Calculated properties

When ordered Ta0.5Nb0.5Pd2 in Pmmm is calculated with r2SCAN, the Ta 5d orbital occupancy per atom is 3.8, the occupied Ta 5d band center relative to the Fermi level is -2.72 eV, the Nb 4d orbital occupancy per atom is 4.1, the occupied Nb 4d band center relative to the Fermi level is -2.50 eV, the Pd 4d orbital occupancy per atom is 9.2 and the occupied Pd 4d band center relative to the Fermi level is -3.50 eV.

We ran r2SCAN on wurtzite BeSe in P6_3mc and found that its Se 4p orbital occupancy per atom is 4.3 and its occupied Se 4p band center relative to the valence band maximum is -2.86 eV.

We ran r2SCAN+rVV10 on C12H7Cl4NO2S in P-1 and found that its C 2p orbital occupancy per atom is 2.7, its occupied C 2p band center relative to the valence band maximum is -4.93 eV, its H 1s orbital occupancy per atom is 0.6, its occupied H 1s band center relative to the valence band maximum is -6.09 eV, its O 2p orbital occupancy per atom is 4.8 and its occupied O 2p band center relative to the valence band maximum is -3.85 eV.

We ran r2SCAN+rVV10 on Tl2HgSnTe4 in I-42m and found that its Tl 6s orbital occupancy per atom is 1.9, its occupied Tl 6s band center relative to the valence band maximum is -5.00 eV, its Tl 6p orbital occupancy per atom is 1.1, its Hg 5d orbital occupancy per atom is 10, its occupied Hg 5d band center relative to the valence band maximum is -6.96 eV and its Sn 5s orbital occupancy per atom is 1.4.

When Ca3V10O25 in P1 is calculated with r2SCAN+U, the V 3d orbital occupancy per atom is 2.9, the occupied V 3d band center relative to the valence band maximum is -4.70 eV, the O 2p orbital occupancy per atom is 4.9 and the occupied O 2p band center relative to the valence band maximum is -4.45 eV.

We ran r2SCAN+rVV10 on C7H4FeN2O6 in Pna2_1 and found that its Fe 3d orbital occupancy per atom is 6.1, its occupied Fe 3d band center relative to the valence band maximum is -3.56 eV, its C 2p orbital occupancy per atom is 2.0, its occupied C 2p band center relative to the valence band maximum is -7.05 eV, its O 2p orbital occupancy per atom is 4.5 and its occupied O 2p band center relative to the valence band maximum is -5.72 eV.

When YCoZn4 in F-43m is calculated with r2SCAN, the Y 4d orbital occupancy per atom is 2.9, the occupied Y 4d band center relative to the Fermi level is -2.65 eV, the Co 3d orbital occupancy per atom is 7.9, the occupied Co 3d band center relative to the Fermi level is -1.89 eV, the Zn 3d orbital occupancy per atom is 9.9 and the occupied Zn 3d band center relative to the Fermi level is -7.90 eV.

We ran r2SCAN+rVV10 on C4H3KO4 in Pbcm and found that its K 3p orbital occupancy per atom is 6.0, its occupied K 3p band center relative to the valence band maximum is -10.62 eV, its H 1s orbital occupancy per atom is 0.6, its occupied H 1s band center relative to the valence band maximum is -5.74 eV, its C 2p orbital occupancy per atom is 2.4 and its occupied C 2p band center relative to the valence band maximum is -4.75 eV.

When Na3IrH6 in Pnma is calculated with r2SCAN, the Ir 5d orbital occupancy per atom is 8.2, the occupied Ir 5d band center relative to the valence band maximum is -1.03 eV, the H 1s orbital occupancy per atom is 1.3 and the occupied H 1s band center relative to the valence band maximum is -2.34 eV.

We ran r2SCAN on LaMg2MnH8 in P-3m1 and found that its H 1s orbital occupancy per atom is 1.3 and its occupied H 1s band center relative to the valence band maximum is -4.35 eV.

We ran r2SCAN+rVV10 on C10H13ClN4O3 in P-1 and found that its N 2p orbital occupancy per atom is 3.4, its occupied N 2p band center relative to the valence band maximum is -5.37 eV, its Cl 3p orbital occupancy per atom is 5.2 and its occupied Cl 3p band center relative to the valence band maximum is -2.81 eV.

We ran r2SCAN+rVV10 on C13H15FN2O2 in C2/c and found that its N 2p orbital occupancy per atom is 3.8, its occupied N 2p band center relative to the valence band maximum is -6.12 eV, its F 2p orbital occupancy per atom is 5.7 and its occupied F 2p band center relative to the valence band maximum is -3.42 eV.

When ScMgCuAg in F-43m is calculated with r2SCAN, the Sc 3d orbital occupancy per atom is 2.1, the occupied Sc 3d band center relative to the Fermi level is -1.71 eV, the Cu 3d orbital occupancy per atom is 9.8, the occupied Cu 3d band center relative to the Fermi level is -3.02 eV, the Ag 4d orbital occupancy per atom is 9.8 and the occupied Ag 4d band center relative to the Fermi level is -5.50 eV.

We ran r2SCAN on ScZn2 in Imma and found that its Sc 3d orbital occupancy per atom is 2.2, its occupied Sc 3d band center relative to the Fermi level is -1.63 eV, its Zn 3d orbital occupancy per atom is 9.9 and its occupied Zn 3d band center relative to the Fermi level is -7.34 eV.

When Ti4Ga3 in P6/mmm is calculated with r2SCAN, the Ti 3d orbital occupancy per atom is 2.9, the occupied Ti 3d band center relative to the Fermi level is -1.27 eV, the Ga 4s orbital occupancy per atom is 1.0, the occupied Ga 4s band center relative to the Fermi level is -7.16 eV, the Ga 4p orbital occupancy per atom is 2.5 and the occupied Ga 4p band center relative to the Fermi level is -3.52 eV.

We ran r2SCAN on CuSc6Se5 in C2/m and found that its Cu 3d orbital occupancy per atom is 9.6, its occupied Cu 3d band center relative to the Fermi level is -3.65 eV, its Sc 3d orbital occupancy per atom is 1.9, its occupied Sc 3d band center relative to the Fermi level is -2.73 eV, its Se 4p orbital occupancy per atom is 4.8 and its occupied Se 4p band center relative to the Fermi level is -4.88 eV.

We ran r2SCAN on Ti2Nb3Zn2 in C2/m and found that its Ti 3d orbital occupancy per atom is 3.0, its occupied Ti 3d band center relative to the Fermi level is -1.34 eV, its Nb 4d orbital occupancy per atom is 4.4, its occupied Nb 4d band center relative to the Fermi level is -1.72 eV, its Zn 3d orbital occupancy per atom is 9.9 and its occupied Zn 3d band center relative to the Fermi level is -7.34 eV.

When Lu2Si2O7 in P4_32_12 is calculated with r2SCAN, the Lu 5d orbital occupancy per atom is 1.2, the occupied Lu 5d band center relative to the valence band maximum is -2.87 eV, the Lu 4f orbital occupancy per atom is 14, the occupied Lu 4f band center relative to the valence band maximum is -1.38 eV, the Si 3p orbital occupancy per atom is 0.9 and the occupied Si 3p band center relative to the valence band maximum is -4.02 eV.

We ran r2SCAN on AcMnIO6 in P312 and found that its Mn 3d orbital occupancy per atom is 5.2, its occupied Mn 3d band center relative to the valence band maximum is -1.90 eV, its Ac 6d orbital occupancy per atom is 0.9, its occupied Ac 6d band center relative to the valence band maximum is -4.97 eV, its Ac 5f orbital occupancy per atom is 0.4 and its occupied Ac 5f band center relative to the valence band maximum is -4.36 eV.

When Mn2Co in Imma is calculated with r2SCAN, the Mn 3d orbital occupancy per atom is 5.7, the occupied Mn 3d band center relative to the Fermi level is -2.97 eV, the Co 3d orbital occupancy per atom is 7.8 and the occupied Co 3d band center relative to the Fermi level is -2.26 eV.

When La2Pd5Sn2 in P4/mmm is calculated with r2SCAN, the La 5d orbital occupancy per atom is 2.0, the occupied La 5d band center relative to the Fermi level is -2.62 eV, the La 4f orbital occupancy per atom is 0.2, the occupied La 4f band center relative to the Fermi level is -2.26 eV, the Pd 4d orbital occupancy per atom is 9.3 and the occupied Pd 4d band center relative to the Fermi level is -3.00 eV.

We ran r2SCAN+rVV10 on C14H16N2O in P-1 and found that its N 2p orbital occupancy per atom is 3.6 and its occupied N 2p band center relative to the valence band maximum is -4.60 eV.

When Nb2VSb in Ama2 is calculated with r2SCAN, the Nb 4d orbital occupancy per atom is 4.5, the occupied Nb 4d band center relative to the Fermi level is -1.99 eV, the V 3d orbital occupancy per atom is 4.0, the occupied V 3d band center relative to the Fermi level is -1.31 eV, the Sb 5s orbital occupancy per atom is 1.4 and the occupied Sb 5s band center relative to the Fermi level is -10.69 eV.

We ran r2SCAN on Y3Mn2Ru4 in P-1 and found that its Y 4d orbital occupancy per atom is 2.1, its occupied Y 4d band center relative to the Fermi level is -2.09 eV, its Mn 3d orbital occupancy per atom is 5.5, its occupied Mn 3d band center relative to the Fermi level is -2.90 eV, its Ru 4d orbital occupancy per atom is 7.4 and its occupied Ru 4d band center relative to the Fermi level is -2.23 eV.